Calculated properties

L12 Mn3Ir (space group Pm-3m, No. 221) by r2SCAN meta-GGA -> cell volume per atom 13.9 Å³/atom
half-Heusler HfPtGe (space group F-43m), at 15 GPa by r2SCAN meta-GGA -> cell volume per atom 17.8 Å³/atom
orthorhombic WCrCoIr (space group Pmmm, No. 47) by r2SCAN meta-GGA -> cell volume per atom 13.2 Å³/atom
cubic V6PdSi (space group Pm-3, No. 200) by r2SCAN meta-GGA -> cell volume per atom 13.3 Å³/atom
orthorhombic In4NP2As (space group Pmm2, No. 25) by DFT (PBEsol) -> cell volume per atom 23.1 Å³/atom
Sc2Hf3ZrN6 (space group C2/m) by r2SCAN meta-GGA -> cell volume per atom 11.6 Å³/atom
monoclinic Ga2Ti2O7 (space group C2/m, No. 12) by r2SCAN meta-GGA -> cell volume per atom 11.8 Å³/atom
monoclinic RuAl2Sn4 (space group C2, No. 5) by r2SCAN meta-GGA -> cell volume per atom 26.0 Å³/atom